Calculated properties

formula  space group  system  functional  lattice volume expansion due to a single copper interstitial [Å^3]  M_tot(host cell + one Cu atom) − M_tot(host cell) [μB]
orthorhombic CaBi2O6  Pnma  point defect Cu_{i}  DFT (r2SCAN)  24.0  1